DFT results

monoclinic C3H7N2O4PS in P2_1/c, No. 14 was studied in r2SCAN with spin–orbit coupling, where its r2SCAN E_g w/ SOC equals 3.92 eV.
Within r2SCAN with spin–orbit coupling, tetragonal Tl5Se2I in I4/mcm, No. 140 is found to have a r2SCAN E_g w/ SOC of 0.77 eV.
Ba(OH)Br·4H2O in P-1 was studied in r2SCAN with spin–orbit coupling, where its r2SCAN E_g w/ SOC equals 4.83 eV.
Within r2SCAN with spin–orbit coupling, rhombohedral sodium hexachloropalladate(IV) (Na2PdCl6) in R-3, No. 148 is found to have a r2SCAN E_g w/ SOC of 1.76 eV.
Within r2SCAN with spin–orbit coupling, C10H15N3O8 in P1 is found to have a r2SCAN E_g w/ SOC of 4.70 eV.
orthorhombic Ag2CsBr3 in Cmcm, No. 63 was studied in r2SCAN with spin–orbit coupling, where its r2SCAN E_g w/ SOC equals 2.51 eV.
Within r2SCAN with spin–orbit coupling, orthorhombic Al4SrS7 in Pmn2_1, No. 31 is found to have a r2SCAN E_g w/ SOC of 3.83 eV.
triclinic C4H6F4Li2N2O11S4 in P-1, No. 2 was studied in r2SCAN with spin–orbit coupling, where its r2SCAN E_g w/ SOC equals 3.91 eV.
triclinic C14H19NO5 in P1, No. 1 was studied in r2SCAN with spin–orbit coupling, where its r2SCAN E_g w/ SOC equals 3.75 eV.
rhombohedral AuRbCl2 in R-3m, No. 166 was studied in r2SCAN with spin–orbit coupling, where its r2SCAN E_g w/ SOC equals 3.71 eV.
Within r2SCAN with spin–orbit coupling, BaGe2 in Pnma is found to have a r2SCAN E_g w/ SOC of 0.81 eV. Experiment gives it a band gap of 1.0 eV (orthorhombic).
Within r2SCAN with spin–orbit coupling, monoclinic Cu2SiSe3 in Cc, No. 9 is found to have a r2SCAN E_g w/ SOC of 0.66 eV.